Formula; Space group; System; Method; Remark; Result
monoclinic Lu(SeO₃)F; P2₁/m; fluorine vacancy; r2SCAN with HSE06 band edges; further charges may be stable; "zero-phonon transition energy for hole capture by the q = 0 defect 3.99 eV; mean phonon energy Eph for capture of a hole by the 0 charge state 37 meV; vertical emission energy for radiative hole capture by the 0 state 2.71 eV"
orthorhombic Sc₂W₃O₁₂; Pbcn; chlorine at the oxygen position, site 8d at 0.17 0.36 0.2; r2SCAN with HSE06 band edges; -; "zero-phonon transition energy for hole capture by the q = 0 defect 4.12 eV; lattice relaxation energy for hole capture by the 0 charge state 1.30 eV; mean phonon energy Eph for capture of a hole by the 0 charge state 68 meV; classical nonradiative hole-trapping barrier (defect charge 0 before capture) 1.54 eV; vertical emission energy for radiative hole capture by the 0 state 2.83 eV; full width at half maximum of the emission band at 300 K for hole capture at charge 0 0.75 eV"
KNa2O(OH); I4mm; N on O's site, site 2a at 0 0 0.36; r2SCAN with HSE06 band edges; -; "0–0 transition energy for electron capture starting from charge state 0 2.05 eV; relaxation energy for electron capture in charge state 0 1.18 eV; mean phonon energy Eph for capture of an electron by the 0 charge state 76 meV; lower bound on the electron–phonon coupling strength (Huang–Rhys S) for electron capture at defect charge 0 15.7; classical energy barrier to non-radiative electron capture by the defect in charge state 0 0.16 eV; PL band maximum ħω_max for radiative capture of a CBM electron in charge state 0 0.86 eV"
monoclinic TeO₂; C2/c; aluminum at the tellurium position; r2SCAN+rVV10 with HSE06 band edges; further charges may be stable; "0–0 transition energy for electron capture starting from charge state 0 3.43 eV; relaxation energy for electron capture in charge state 0 1.48 eV; mean phonon energy Eph for capture of an electron by the 0 charge state 60 meV; lower bound on the electron–phonon coupling strength (Huang–Rhys S) for electron capture at defect charge 0 24.5; classical energy barrier to non-radiative electron capture by the defect in charge state 0 0.64 eV; PL band maximum ħω_max for radiative capture of a CBM electron in charge state 0 1.95 eV"
monoclinic GeTa₂O₆; Cc; oxygen vacancy, site 4a at 0.42 0.42 0.08; r2SCAN with HSE06 band edges; -; "zero-phonon transition energy for hole capture by the q = +1 defect 2.10 eV; lattice relaxation energy for hole capture by the +1 charge state 1.37 eV; mean phonon energy Eph for capture of a hole by the +1 charge state 39 meV; classical nonradiative hole-trapping barrier (defect charge +1 before capture) 0.10 eV; vertical emission energy for radiative hole capture by the +1 state 0.73 eV; full width at half maximum of the emission band at 300 K for hole capture at charge +1 0.68 eV"
tetragonal ordered In₀.₅Al₀.₅Sb; P4̄m2; antimony vacancy; r2SCAN+rVV10 with HSE06 band edges; further charges may be stable; "0–0 transition energy for electron capture starting from charge state +1 0.67 eV; relaxation energy for electron capture in charge state +1 0.27 eV; mean phonon energy Eph for capture of an electron by the +1 charge state 9 meV; lower bound on the electron–phonon coupling strength (Huang–Rhys S) for electron capture at defect charge +1 31.2; classical energy barrier to non-radiative electron capture by the defect in charge state +1 0.14 eV; PL band maximum ħω_max for radiative capture of a CBM electron in charge state +1 0.39 eV"
columbite-type MgV₂O₆; -; hydrogen interstitial; r2SCAN with HSE06 band edges; -; "zero-phonon transition energy for hole capture by the q = 0 defect 2.61 eV; lattice relaxation energy for hole capture by the 0 charge state 0.87 eV; mean phonon energy Eph for capture of a hole by the 0 charge state 85 meV; Huang–Rhys factor (lower bound) for hole capture in the 0 charge state 10.2; classical nonradiative hole-trapping barrier (defect charge 0 before capture) 0.88 eV; vertical emission energy for radiative hole capture by the 0 state 1.75 eV"
orthorhombic V₂O₅; Pnma; hydrogen interstitial; r2SCAN+rVV10 with HSE06 band edges; -; "zero-phonon transition energy for hole capture by the q = 0 defect 2.70 eV; lattice relaxation energy for hole capture by the 0 charge state 0.35 eV; mean phonon energy Eph for capture of a hole by the 0 charge state 96 meV; Huang–Rhys factor (lower bound) for hole capture in the 0 charge state 3.6; classical nonradiative hole-trapping barrier (defect charge 0 before capture) 3.93 eV; vertical emission energy for radiative hole capture by the 0 state 2.35 eV"
beta-Ge3N4; P63/m; Si on N's site, site 6h at 0.33 0.3 0.25; r2SCAN with HSE06 band edges; -; "zero-phonon transition energy for hole capture by the q = -1 defect 3.23 eV; lattice relaxation energy for hole capture by the -1 charge state 0.73 eV; mean phonon energy Eph for capture of a hole by the -1 charge state 58 meV; Huang–Rhys factor (lower bound) for hole capture in the -1 charge state 12.4; classical nonradiative hole-trapping barrier (defect charge -1 before capture) 2.17 eV; vertical emission energy for radiative hole capture by the -1 state 2.51 eV"
cubic ordered GaSb₀.₂₅As₀.₇₅; P4̄3m; gallium vacancy; r2SCAN+rVV10 with HSE06 band edges; further charges may be stable; "zero-phonon transition energy for hole capture by the q = -2 defect 0.45 eV; lattice relaxation energy for hole capture by the -2 charge state 0.11 eV; vertical emission energy for radiative hole capture by the -2 state 0.35 eV; full width at half maximum of the emission band at 300 K for hole capture at charge -2 0.17 eV"
orthorhombic SiSe2; Ibam; P on Si's site; HSE06 hybrid DFT; -; "zero-phonon transition energy for hole capture by the q = 0 defect 1.49 eV; lattice relaxation energy for hole capture by the 0 charge state 0.46 eV; mean phonon energy Eph for capture of a hole by the 0 charge state 29 meV; Huang–Rhys factor (lower bound) for hole capture in the 0 charge state 15.6; classical nonradiative hole-trapping barrier (defect charge 0 before capture) 0.58 eV; vertical emission energy for radiative hole capture by the 0 state 1.03 eV"
rhombohedral Zn₃InGaO₆; R3m; iron at the zinc position, site 3a at 0 0 0.12; r2SCAN with HSE06 band edges; further charges may be stable; "0–0 transition energy for electron capture starting from charge state +2 2.51 eV; relaxation energy for electron capture in charge state +2 0.97 eV; mean phonon energy Eph for capture of an electron by the +2 charge state 67 meV; lower bound on the electron–phonon coupling strength (Huang–Rhys S) for electron capture at defect charge +2 14.5; PL band maximum ħω_max for radiative capture of a CBM electron in charge state +2 1.54 eV"
K2NiF4-type Ca₂SiO₄; I4/mmm; oxygen vacancy, site 4c at 0 0.5 0; r2SCAN with HSE06 band edges; further charges may be stable; "zero-phonon transition energy for hole capture by the q = +1 defect 3.30 eV; lattice relaxation energy for hole capture by the +1 charge state 1.35 eV; mean phonon energy Eph for capture of a hole by the +1 charge state 76 meV; Huang–Rhys factor (lower bound) for hole capture in the +1 charge state 17.7; classical nonradiative hole-trapping barrier (defect charge +1 before capture) 0.71 eV; vertical emission energy for radiative hole capture by the +1 state 1.95 eV"
monoclinic GeSi₂As₃; C2/m; silicon vacancy, site 4i at 0.26 0 0.71; r2SCAN+rVV10 with HSE06 band edges; further charges may be stable; "0–0 transition energy for electron capture starting from charge state 0 0.72 eV; relaxation energy for electron capture in charge state 0 0.13 eV; mean phonon energy Eph for capture of an electron by the 0 charge state 19 meV; lower bound on the electron–phonon coupling strength (Huang–Rhys S) for electron capture at defect charge 0 7.0; classical energy barrier to non-radiative electron capture by the defect in charge state 0 0.65 eV; PL band maximum ħω_max for radiative capture of a CBM electron in charge state 0 0.59 eV"
tetragonal AgCu₂PS₄; I4̄2m; strontium at the silver position; r2SCAN with HSE06 band edges; -; "zero-phonon transition energy for hole capture by the q = -1 defect 1.66 eV; lattice relaxation energy for hole capture by the -1 charge state 0.32 eV; mean phonon energy Eph for capture of a hole by the -1 charge state 24 meV; Huang–Rhys factor (lower bound) for hole capture in the -1 charge state 13.5; classical nonradiative hole-trapping barrier (defect charge -1 before capture) 1.41 eV; vertical emission energy for radiative hole capture by the -1 state 1.34 eV"
monoclinic Rb₂NaAl₆F₂₁; C2; barium at the rubidium position; r2SCAN with HSE06 band edges; "further charges may be stable; By its imaginary polar vibration the perfect crystal would distort at 0 K, and these numbers are for the undistorted form"; "zero-phonon transition energy for hole capture by the q = 0 defect 8.31 eV; lattice relaxation energy for hole capture by the 0 charge state 1.17 eV; mean phonon energy Eph for capture of a hole by the 0 charge state 49 meV; Huang–Rhys factor (lower bound) for hole capture in the 0 charge state 24.0; classical nonradiative hole-trapping barrier (defect charge 0 before capture) 10.93 eV; vertical emission energy for radiative hole capture by the 0 state 7.14 eV"
molybdenite (MoS₂); P6₃/mmc; aluminum interstitial; r2SCAN+rVV10 with HSE06 band edges; further charges may be stable; "0–0 transition energy for electron capture starting from charge state +2 1.02 eV; relaxation energy for electron capture in charge state +2 0.03 eV; PL band maximum ħω_max for radiative capture of a CBM electron in charge state +2 0.99 eV; PL band width W(300 K) for electron capture by the +2 state 0.09 eV"
cubic ordered AlSb₀.₂₅As₀.₇₅; P4̄3m; aluminum vacancy; r2SCAN+rVV10 with HSE06 band edges; further charges may be stable; "0–0 transition energy for electron capture starting from charge state +1 0.87 eV; relaxation energy for electron capture in charge state +1 0.74 eV; mean phonon energy Eph for capture of an electron by the +1 charge state 15 meV; classical energy barrier to non-radiative electron capture by the defect in charge state +1 0.01 eV"
cubic Sm₃Au₃Bi₄; I4̄3d; samarium-on-gold antisite defect; r2SCAN+rVV10 with HSE06 band edges; -; "0–0 transition energy for electron capture starting from charge state +2 0.46 eV; relaxation energy for electron capture in charge state +2 0.11 eV; mean phonon energy Eph for capture of an electron by the +2 charge state 10 meV; lower bound on the electron–phonon coupling strength (Huang–Rhys S) for electron capture at defect charge +2 10.2; classical energy barrier to non-radiative electron capture by the defect in charge state +2 0.31 eV; PL band maximum ħω_max for radiative capture of a CBM electron in charge state +2 0.36 eV"
calcite-type ZnCO₃; -; chlorine at the oxygen position; r2SCAN with HSE06 band edges; -; "zero-phonon transition energy for hole capture by the q = -1 defect 3.73 eV; lattice relaxation energy for hole capture by the -1 charge state 2.08 eV; mean phonon energy Eph for capture of a hole by the -1 charge state 60 meV; classical nonradiative hole-trapping barrier (defect charge -1 before capture) 0.33 eV; vertical emission energy for radiative hole capture by the -1 state 1.65 eV; full width at half maximum of the emission band at 300 K for hole capture at charge -1 0.92 eV"
tetragonal Nb₂NiRuSn₂; I4̄2d; carbon at the tin position; r2SCAN with HSE06 band edges; -; "0–0 transition energy for electron capture starting from charge state +4 0.31 eV; relaxation energy for electron capture in charge state +4 0.18 eV; mean phonon energy Eph for capture of an electron by the +4 charge state 11 meV; lower bound on the electron–phonon coupling strength (Huang–Rhys S) for electron capture at defect charge +4 16.4; classical energy barrier to non-radiative electron capture by the defect in charge state +4 0.02 eV"
β-Si₃N₄; -; palladium at the silicon position; DD-RSH-CAM; -; "0–0 transition energy for electron capture starting from charge state -1 4.02 eV; PL band maximum ħω_max for radiative capture of a CBM electron in charge state -1 2.94 eV; PL band width W(300 K) for electron capture by the -1 state 0.73 eV"
BiSb7Te12; C2/m; Te on Bi's site; r2SCAN+rVV10 with HSE06 band edges; further charges may be stable; "zero-phonon transition energy for hole capture by the q = -1 defect 0.27 eV; lattice relaxation energy for hole capture by the -1 charge state 0.12 eV; mean phonon energy Eph for capture of a hole by the -1 charge state 12 meV; Huang–Rhys factor (lower bound) for hole capture in the -1 charge state 9.7; classical nonradiative hole-trapping barrier (defect charge -1 before capture) 0.05 eV"
cubic ordered Ga₀.₂₅Al₀.₇₅P; P4̄3m; vanadium at the gallium position; HSE06 hybrid DFT; -; "zero-phonon transition energy for hole capture by the q = -1 defect 1.91 eV; lattice relaxation energy for hole capture by the -1 charge state 0.19 eV; mean phonon energy Eph for capture of a hole by the -1 charge state 43 meV; Huang–Rhys factor (lower bound) for hole capture in the -1 charge state 4.5; classical nonradiative hole-trapping barrier (defect charge -1 before capture) 3.80 eV; vertical emission energy for radiative hole capture by the -1 state 1.72 eV"
rhombohedral ordered Ga₀.₅Al₀.₅F₃; R3̄; magnesium at the aluminum position; r2SCAN with HSE06 band edges; further charges may be stable; "0–0 transition energy for electron capture starting from charge state 0 5.85 eV; relaxation energy for electron capture in charge state 0 2.21 eV; mean phonon energy Eph for capture of an electron by the 0 charge state 45 meV; lower bound on the electron–phonon coupling strength (Huang–Rhys S) for electron capture at defect charge 0 48.6; classical energy barrier to non-radiative electron capture by the defect in charge state 0 1.50 eV; PL band maximum ħω_max for radiative capture of a CBM electron in charge state 0 3.64 eV"
SnB4O7; Pmn21; Sn vacancy; r2SCAN with HSE06 band edges; further charges may be stable; "0–0 transition energy for electron capture starting from charge state -1 3.57 eV; relaxation energy for electron capture in charge state -1 1.09 eV; mean phonon energy Eph for capture of an electron by the -1 charge state 89 meV; classical energy barrier to non-radiative electron capture by the defect in charge state -1 1.40 eV; PL band maximum ħω_max for radiative capture of a CBM electron in charge state -1 2.47 eV; PL band width W(300 K) for electron capture by the -1 state 0.76 eV"
6H-RbMgF₃; -; sulfur at the fluorine position, site 12k at 0.17 0.33 0.58; r2SCAN with HSE06 band edges; further charges may be stable; "zero-phonon transition energy for hole capture by the q = -1 defect 5.23 eV; lattice relaxation energy for hole capture by the -1 charge state 1.10 eV; mean phonon energy Eph for capture of a hole by the -1 charge state 54 meV; Huang–Rhys factor (lower bound) for hole capture in the -1 charge state 20.4; classical nonradiative hole-trapping barrier (defect charge -1 before capture) 3.91 eV; vertical emission energy for radiative hole capture by the -1 state 4.14 eV"
triclinic Ca₂TiSnSi₂O₁₀; P1̄; fluorine at the oxygen position, site 2i at 0.27 0.39 0.6; r2SCAN with HSE06 band edges; further charges may be stable; "zero-phonon transition energy for hole capture by the q = 0 defect 3.90 eV; lattice relaxation energy for hole capture by the 0 charge state 1.01 eV; mean phonon energy Eph for capture of a hole by the 0 charge state 83 meV; Huang–Rhys factor (lower bound) for hole capture in the 0 charge state 12.1; classical nonradiative hole-trapping barrier (defect charge 0 before capture) 2.08 eV; vertical emission energy for radiative hole capture by the 0 state 2.90 eV"
triclinic SrY₂Si₃O₁₀; P1̄; native oxygen interstitial; r2SCAN with HSE06 band edges; further charges may be stable; "0–0 transition energy for electron capture starting from charge state -1 3.98 eV; relaxation energy for electron capture in charge state -1 2.31 eV; PL band maximum ħω_max for radiative capture of a CBM electron in charge state -1 1.67 eV; PL band width W(300 K) for electron capture by the -1 state 1.00 eV"
baddeleyite-type NbON; -; oxygen vacancy; r2SCAN with HSE06 band edges; further charges may be stable; "zero-phonon transition energy for hole capture by the q = +1 defect 2.05 eV; lattice relaxation energy for hole capture by the +1 charge state 0.45 eV; mean phonon energy Eph for capture of a hole by the +1 charge state 55 meV; Huang–Rhys factor (lower bound) for hole capture in the +1 charge state 8.2; vertical emission energy for radiative hole capture by the +1 state 1.60 eV"
alpha-Li₅AlO₄; -; aluminum-on-lithium antisite defect, site 8c at 0.1 0.14 0.13; r2SCAN with HSE06 band edges; further charges may be stable; "zero-phonon transition energy for hole capture by the q = +1 defect 5.01 eV; lattice relaxation energy for hole capture by the +1 charge state 1.89 eV; mean phonon energy Eph for capture of a hole by the +1 charge state 72 meV; Huang–Rhys factor (lower bound) for hole capture in the +1 charge state 26.2; classical nonradiative hole-trapping barrier (defect charge +1 before capture) 1.29 eV; vertical emission energy for radiative hole capture by the +1 state 3.12 eV"
FeOCl-type TiNI; -; native nitrogen interstitial; r2SCAN+rVV10 with HSE06 band edges; further charges may be stable; "0–0 transition energy for electron capture starting from charge state +1 0.35 eV; relaxation energy for electron capture in charge state +1 0.47 eV; mean phonon energy Eph for capture of an electron by the +1 charge state 70 meV; lower bound on the electron–phonon coupling strength (Huang–Rhys S) for electron capture at defect charge +1 6.7; classical energy barrier to non-radiative electron capture by the defect in charge state +1 0.01 eV"